DFT results

r2SCAN meta-GGA predicts that lanthanum magnesium titanate (C2/m, No. 12) has a field gradient Vzz (La) of -11.9 ×10²¹ V/m², a field gradient's asymmetry (La) of 0.67, a quadrupole coupling size (La) of 59.1 MHz, a highest NQR line (La) of 12.1 MHz, a field gradient Vzz (Mg) of -0.37 ×10²¹ V/m² and a field gradient's asymmetry (Mg) of 0.55.

r2SCAN+U gives Ba3Fe2ZrO9 (P-3m1, No. 164) a shear modulus of 90.3 GPa, a Young's modulus of 225 GPa, a Poisson ratio of 0.25, a density of 6.38 g/cm³, a hydrostatic bulk modulus of 150 GPa and a universal anisotropy index of 0.20.

r2SCAN+U+rVV10 predicts that Mn2AuI8 (C2/m, No. 12) has a mean Bader basin volume (Mn) of 14.5 Å³, a mean Bader basin volume (Au) of 26.8 Å³ and a mean Bader basin volume (I) of 44.9 Å³.

r2SCAN+rVV10 predicts that Si2Te (Cmcm, No. 63) (evaluated at temperature T = 600 K) has a lattice thermal conductivity (a) of 12 W/(m K), a lattice thermal conductivity (b) of 0.64 W/(m K) and a lattice thermal conductivity (c) of 8.0 W/(m K).

r2SCAN+rVV10 gives Be4(P2S6)3 (C2/m, No. 12) an electron mass within layers of 0.94 m_e, an electron density of states mass of 2.1 m_e, an effective density of conduction states at 300 K of 7.4e+19 per cm³, a distance to the next conduction band of 0.17 eV, a hole mass of 1.9 m_e and a hole mass within layers of 1.4 m_e.

HSE06 hybrid DFT gives KRhP4O12 (C2/m, No. 12) a calculated least direct gap of 4.07 eV and a calculated band gap with spin-orbit coupling of 4.04 eV.

r2SCAN+rVV10 gives MgGaAlTe2Se2 (P1, No. 1) (evaluated at temperature T = 600 K) a cubic forces at classical thermal displacements percent of harmonic of 26, a four phonon percent of heat carrying phonons scattering of 15 and a tunnelling percent of conductivity of 3.

r2SCAN + SOC predicts that Sr3P3O10Cl (Pnma, No. 62) has a r2SCAN gap with the coupling of 6.10 eV.

HSE06 hybrid DFT gives Cs2SnClBr5 (I4mm) (on the lattice of Cs2GeClBr5) (remark: without LO-TO splitting) a highest zone-center phonon of 278 cm⁻¹.

PET-OMat-S (machine-learned potential) predicts that Hf4Pt3NiGe4 (R3m) has a volume of 18.9 Å³ per atom.

r2SCAN meta-GGA predicts that Li4Ca3Sn2N6 (C2/m) has a mean Bader charge (Li) of 0.86 e, a mean Bader charge (Ca) of 1.48 e, a mean Bader charge (Sn) of 1.73 e and a mean Bader charge (N) of -1.89 e.

r2SCAN meta-GGA predicts that BaHf(AsO4)2 (P-3, No. 147) has an elastic constant (C15) of -0.9 GPa.

r2SCAN meta-GGA predicts that TiNbZn (C2/m, No. 12) has a mean Bader basin volume (Ti) of 12.7 Å³, a mean Bader basin volume (Nb) of 19.2 Å³ and a mean Bader basin volume (Zn) of 17.2 Å³.

r2SCAN meta-GGA predicts that SrAgO2 (C2/m) (-1.2% uniaxial strain along [001]) has a calculated smallest direct gap of 0.973 eV.

HSE06 hybrid DFT gives F on O's site in B-Nb2O5 (C2/c) (site 8f at 0.11 0.45 0.97) (remark: further charges may be stable) a zero phonon line (hole capture at charge 0) of 3.65 eV, a relaxation energy (hole capture at charge 0) of 0.83 eV, a mean phonon energy (hole capture at charge 0) of 90 meV, a lower bound on the Huang Rhys factor (hole capture at charge 0) of 9.2, a classical barrier to nonradiative capture (hole capture at charge 0) of 2.42 eV and an emission peak if radiative (hole capture at charge 0) of 2.83 eV.

r2SCAN-L gives ordered Hf0.5Ti0.5NiSi4 (P2/m, No. 10) (remark: doubtful: it includes the strain energy of another functional's geometry) an energy of mixing from TiNiSi4 and HfNiSi4 in the R-3m structure of 6.452 meV/atom.

PET-OMAD-S+D3(BJ) (machine-learned potential) predicts that RhAsS (P213, No. 198) has a volume of 15.5 Å³ per atom.

r2SCAN+rVV10 gives C17H18BrO2P (P-1, No. 2) an energy above hull of 186 meV/atom, a cohesive energy of 4.85 eV/atom and a density of 1.61 g/cm³.

r2SCAN+rVV10 gives Mo3Te5 (P-1, No. 2) (remark: the magnetic order is undecided) a magnetic moment of 0.01 μB per atom.

r2SCAN+U predicts that MnNbO4 (C2/m, No. 12) (evaluated at temperature T = 300 K) has a median free path (heat carriers) of 35 nm, a median speed (heat carriers) of 3.0 km/s and a median lifetime (heat carriers) of 9.9 ps.

r2SCAN+rVV10 gives a tetragonal Cu2CdSnTe4(001)/cubic PbSe(100) junction a work of separation of 0.51 J/m², a shortest distance across of 2.42 Å and an interface dipole of 0.47 eV.

r2SCAN shifted to the HSE06 gap + SOC predicts that Na2Pb3S4 (C2/m, No. 12) has a refractive index at 589 nm (nearly perpendicular to the ab plane) of 3.04, a refractive index at 589 nm (at 10° from a) of 3.61 and a refractive index at 589 nm (along b) of 3.82.

r2SCAN meta-GGA predicts that YPt3As (I4mm, No. 107) has a plasma frequency of 3.87 eV, a rms Fermi velocity of 5.19 ×10⁵ m/s, a resistivity times mean free path of 17.6 ×10⁻¹⁶ Ω m², a lowest plasma frequency of 3.83 eV, a highest plasma frequency of 3.96 eV and a resistivity times mean free path along best axis of 17.0 ×10⁻¹⁶ Ω m².

r2SCAN meta-GGA gives Rh2InSi (Cmcm, No. 63) an electrons per atom (filled shells, Rh 4d) of 8.5, a band centre from the Fermi level (filled shells, Rh 4d) of -2.97 eV, an electrons per atom (filled shells, In 5s) of 1.0, a band centre from the Fermi level (filled shells, In 5s) of -6.86 eV, an electrons per atom (filled shells, In 5p) of 2.1 and a band centre from the Fermi level (filled shells, In 5p) of -4.25 eV.

PET-MAD-S 1.6 (machine-learned potential) gives sodium lanthanum titanate (P4/mmm, No. 123) a volume of 11.6 Å³ per atom.

r2SCAN+U predicts that TlFe(AsO4)2 (I-4m2) has a Neel temperature of 43 K, a mean field temperature of 70 K, a Curie Weiss temperature of -66 K, a magnon bandwidth of 7.6 meV, a fastest magnon speed of 5.2 km/s and a slowest magnon speed of 1.4 km/s.

r2SCAN meta-GGA predicts that ordered LaNi2As0.5P1.5 (P-4m2, No. 115) has a mean interband ε2 from 800 to 2500 nm of 31.

r2SCAN meta-GGA gives Ti(AsO4)F (C2/c, No. 15) (remark: without LO-TO splitting) a highest zone-center phonon of 956 cm⁻¹.

r2SCAN meta-GGA predicts that Cr2CoNi9 (P4/mmm, No. 123) has a magnetisation of 1.11 T and a spin polarisation at Fermi level of -9 %.

r2SCAN meta-GGA gives MoCuO4 (Cmmm, No. 65) (remark: doubtful: two programs disagree under PBEsol) a lattice constant b of 7.230 Å.

r2SCAN meta-GGA predicts that Bi2ScO4F (P4/mmm, No. 123) has a mean Bader charge (Bi) of 1.92 e, a mean Bader charge (Sc) of 2.17 e, a mean Bader charge (O) of -1.29 e and a mean Bader charge (F) of -0.85 e.

r2SCAN meta-GGA predicts that Ni2CuZn6 (P-3m1, No. 164) has a mean Bader basin volume (Ni) of 13.0 Å³, a mean Bader basin volume (Cu) of 12.2 Å³ and a mean Bader basin volume (Zn) of 12.4 Å³.